Calculated properties

- Pd₃Cu₂Au₂ (space group C2/m): r2SCAN average Bader volume of Pd 15.3 Å^3, average Bader volume of Cu 11.1 Å^3, average Bader volume of Au 17.5 Å^3
- Ta₂CrAl₃ (space group R3̄m): r2SCAN+SOC magneto-crystalline anisotropy energy density K_MCA 0.90 MJ/m³, magnetocrystalline anisotropy energy 0.52 meV per magnetic atom